First-principles data

C14H15N3O5S2 (P1, triclinic) / r2SCAN+rVV10 / ΔE(VB1–VB2) 0.02 eV
C13H12N4O7 (P-1) / r2SCAN+rVV10 / ΔE(VB1–VB2) 0.00 eV
Cu2MgSnS4 (copper magnesium tin sulfide) (I-42m, tetragonal) / r2SCAN / ΔE(VB1–VB2) 0.00 eV
AgPH2Se4 (P1) / r2SCAN / ΔE(VB1–VB2) 0.11 eV
NaSr2AlAs3 (sodium strontium aluminum arsenide) (C2/m, monoclinic) / r2SCAN+rVV10 / ΔE(VB1–VB2) 0.11 eV
Li2ScInS4 (lithium scandium indium sulfide) (P2/m, monoclinic) / r2SCAN / ΔE(VB1–VB2) 0.00 eV
FrPH4 (Cmcm, orthorhombic) / r2SCAN / ΔE(VB1–VB2) 0.10 eV
Na4BaSi2Se6 (C2, monoclinic) / r2SCAN+rVV10 / ΔE(VB1–VB2) 0.22 eV
C20H14O2S2 (C2/c, monoclinic) / r2SCAN+rVV10 / ΔE(VB1–VB2) 0.00 eV
Sr6TeSe2S3 (C2/m) / r2SCAN+rVV10 / ΔE(VB1–VB2) 0.12 eV
CaZnGe2N4 (I-4, tetragonal) / r2SCAN / ΔE(VB1–VB2) 0.14 eV
K3Al2Bi3 (Cmcm) / r2SCAN+rVV10 / ΔE(VB1–VB2) 0.26 eV
β-tridymite SiO2 (P63/mmc) / r2SCAN / ΔE(VB1–VB2) 0.00 eV
C14H13Cl2NO2S (P-1, triclinic) / r2SCAN+rVV10 / ΔE(VB1–VB2) 0.10 eV
Na2BeGeCl6 (R3, rhombohedral) / r2SCAN+rVV10 / ΔE(VB1–VB2) 1.17 eV
YScO3 (yttrium orthoscandate) (Pnma, orthorhombic) / r2SCAN / ΔE(VB1–VB2) 0.07 eV
LaS2 (Pnma) / r2SCAN / ΔE(VB1–VB2) 0.00 eV
K5AlW6O22 (potassium aluminum tungsten oxide) (C2, monoclinic) / r2SCAN / ΔE(VB1–VB2) 0.00 eV
matlockite-type praseodymium oxide chloride / r2SCAN / ΔE(VB1–VB2) 0.00 eV
CsRbCl2F8 (I-4, tetragonal) / r2SCAN / ΔE(VB1–VB2) 0.42 eV
RbTlBe2F8 (rubidium thallium beryllium fluoride) (C2/m, monoclinic) / r2SCAN / ΔE(VB1–VB2) 0.00 eV
SrCa2TeO6 (P21/c) / r2SCAN / ΔE(VB1–VB2) 0.00 eV
BiGaO3 (bismuth gallium oxide) (Cm, monoclinic) / r2SCAN / ΔE(VB1–VB2) 1.16 eV
HgCd2Te3 (mercury cadmium telluride) (Cc, monoclinic) / r2SCAN+rVV10 / ΔE(VB1–VB2) 0.00 eV
CsNdGeI6 (P312, trigonal) / r2SCAN+rVV10 / ΔE(VB1–VB2) 0.50 eV
AuInZrS3 (Cmcm) / r2SCAN / ΔE(VB1–VB2) 0.88 eV
Sr2Pt(OH)8 (P21/c, monoclinic) / r2SCAN / ΔE(VB1–VB2) 0.00 eV
ScSe2 (scandium selenide) (C2/m, monoclinic) / r2SCAN / ΔE(VB1–VB2) 0.06 eV
TiGeO4 (I-4m2, tetragonal) / r2SCAN / ΔE(VB1–VB2) 0.29 eV
BaAuScSe3 (barium gold scandium selenide) (P21/m, monoclinic) / r2SCAN+rVV10 / ΔE(VB1–VB2) 0.50 eV
NHS2O4Cl2 (P21/c, monoclinic) / r2SCAN+rVV10 / ΔE(VB1–VB2) 0.00 eV
NaY(SO4)2 (P21/m) / r2SCAN / ΔE(VB1–VB2) 0.00 eV